Calculations on Np(SO4)2 [#12] with r²SCAN+U yield a unit-cell volume of 259.8 Å³, a number of atoms in the cell of 22 and a volume per atom of 11.81 Å³.
With r²SCAN+D3(BJ)-ATM, we obtain for CaSiTeO6 [#188] a cell volume of 212.7 Å³ and a number of formula units Z of 2.
With DFT-LDA, we obtain for Cu3AsS4 [#215] a unit cell volume of 140.1 Å³ and a number of atoms in the cell of 8.
Calculations on SrGaO [#11] with r2SCAN meta-GGA yield a cell volume (48 atoms) of 867.8 Å³.
Calculations on Co4NiPd3 [#187] with EAM (force field) yield a unit cell volume of 101.6 Å³, a number of atoms in the cell of 8 and a volume per atom of 12.70 Å³.
Calculations on Tl2ZnSiTe4 [#121] with r²SCAN+rVV10 yield a unit cell volume of 483.7 Å³ and a number of atoms in the cell of 16.
With DFT-LDA, we obtain for ZrCrIr6 [#123] a cell volume (8 atoms) of 112.9 Å³.
Calculations on SrRhSn [#129] with r2SCAN meta-GGA yield a unit cell volume (Z = 2) of 155.5 Å³.